Calculated properties

[MS0] PdSrBr6 (space group R-3, No. 148) (remark: doubtful): directional harmonic mean hole mass ⟨1/mh*⟩⁻¹ = 6.416 m₀
[r2SCAN meta-GGA] Al4Pt3IrY2 (space group P-4m2, No. 115): Im ε_inter at ħω = 0.5 eV = 68, Im ε_inter at ħω = 0.75 eV = 39, Im ε_inter at ħω = 1 eV = 31, Im ε_inter at ħω = 1.25 eV = 25, Im ε_inter at ħω = 1.5 eV = 23, Im ε_inter at ħω = 2 eV = 16
[r²SCAN+D3(BJ)] HfVTe4 (space group P-3m1), 1 + 1 superlattice: net magnetic moment μ = 0.21 Bohr magnetons per atom
[Boltzmann equation in r²SCAN, with Po's mass set to 90] NaCl-type BaPo, temperature: 300, mass of: Po, mass: 90.0: relative coherence contribution to the lattice thermal conductivity at room temperature (BTE, r2SCAN, one element's mass changed) = 0.56 %, four-phonon scattering fraction for heat-carrying modes at room temperature from the Boltzmann transport equation with r2SCAN and an altered atomic mass for one element = 18.8 %, phonon MFP at 50% κL accumulation at room temperature from the r2SCAN BTE with the atomic mass of one element modified = 33.9 nm, BTE-calculated LTC along the a axis at room temperature using r2SCAN with one element assigned a different mass = 6.64 W m-1 K-1, κL along b at room temperature (r2SCAN, phonon BTE, modified mass for one element) = 6.64 W m-1 K-1, c-axis lattice thermal conductivity at room temperature from the Boltzmann transport equation in r2SCAN with the atomic mass of one element altered = 6.64 W m-1 K-1
[r2SCAN meta-GGA] ZnIr (space group C2/m, No. 12): bulk modulus K = 215 GPa
[HSE06 + SOC] PdS2 (space group C2/m, No. 12): S_undoped(600 K) with DOS scattering = 64 μV K⁻¹, S_undoped(900 K) with DOS scattering = 50 μV K⁻¹
[r²SCAN+rVV10] defect stannite ZnGa2Se4 (space group I-42m), (001) surface: E_surf = 0.63 J m-2
[r²SCAN+rVV10] Al16Pd7Nb6 (space group Fm-3m, No. 225): net magnetic moment μ = 0.11 Bohr magnetons per atom
[r²SCAN+rVV10] C26H22Bi2Br6S4 (space group P-1, No. 2): elastic stiffness constant C44 = 7.4 GPa, elastic stiffness constant C55 = 11.9 GPa, elastic stiffness constant C66 = 9.9 GPa, elastic stiffness constant C14 = 6.0 GPa, elastic stiffness constant C15 = 12.5 GPa, elastic stiffness constant C16 = 8.0 GPa
[r2SCAN meta-GGA] V4AlGa5 (space group P1): theoretical density = 6.738 g/cc, avg. NN distance rNN = 2.601 Å, unit-cell parameter a = 4.862 Å, cell parameter along the b axis = 4.923 Å, cell length c = 6.790 Å, average distance from Al to its 12 nearest neighbors = 2.757 Å
[r2SCAN meta-GGA] beta-GaNaO2: mean longitudinal optical phonon energy = 67 meV
[r²SCAN+rVV10 and r²SCAN] CsTmZnTe3 (space group Cmcm): position of the strongest infrared absorption band = 105 cm⁻¹, infrared intensity IIR of the strongest IR-active phonon = 225 km/mol, combined IR intensity of all vibrational modes = 759 km/mol, highest polar LO phonon frequency = 200 cm⁻¹
[r2SCAN meta-GGA] Os2La3O10 (space group C2/m, No. 12): elastic stiffness constant C11 = 217 GPa, elastic stiffness constant C12 = 98.1 GPa, elastic stiffness constant C13 = 97.5 GPa, elastic stiffness constant C22 = 280 GPa, elastic stiffness constant C23 = 114 GPa, elastic stiffness constant C33 = 138 GPa
[r²SCAN+rVV10] SeAtBr (space group P1, No. 1): formation enthalpy = -0.05 eV per atom
[r2SCAN meta-GGA] TaSrO2N (space group Cc, No. 9): highest linear electro-optical (Pockels) coefficient = 69.0 pm/V, (n³r)_max = 1265 pm/V, largest n³r divided by the dielectric constant along the field = 17.3 pm/V
[DFT (PBEsol)] Zn3SSeTe (space group Imm2, No. 44), neutral vacancy on the selenium sublattice, 30-atom simulation cell: average outward breathing displacement of the defect's nearest neighbours = -0.214 Å, maximum host-atom displacement = 0.771 Å
[r²SCAN+rVV10] TlFr3O2 (space group P21/m, No. 11): shortest Tl–O bond length = 2.22 Å, shortest Fr–O bond length = 2.90 Å
[r²SCAN+rVV10 and r²SCAN] Cd3MgTe4 (space group P-43m, No. 215): mean longitudinal optical phonon energy = 22 meV
[r2SCAN meta-GGA] Co3ZrSi2 (space group C2/m, No. 12): theoretical density = 7.00 g/cc
[r²SCAN shifted to the HSE06 gap] KNa2SnF8 (space group P2/m): n∞ = 1.39, ε∞ = 1.92, n at 589 nm = 1.40, Δn(λ → ∞) = 0.125, birefringence Δn at 589 nm = 0.147, Abbe no. = 41
[r2SCAN meta-GGA] LiMgPdSn-type CoFeVSi: V/N = 11.1 Å3/atom
[r2SCAN meta-GGA] GaInPt2 (space group Pmmn, No. 59): CIE L* = 77, a* (CIELAB colour) = 0.00, colour coordinate b* = 2, C* (CIELAB color) = 2
[r2SCAN meta-GGA] TlHfS2Cl (space group P21/m): V/N = 26.7 Å3/atom
[r2SCAN meta-GGA] Y2B3C (space group Pmm2): Im ε_inter at ħω = 0.5 eV = 24, Im ε_inter at ħω = 0.75 eV = 15, Im ε_inter at ħω = 1 eV = 8.4, Im ε_inter at ħω = 1.25 eV = 7.2, Im ε_inter at ħω = 1.5 eV = 7.3, Im ε_inter at ħω = 2 eV = 9.0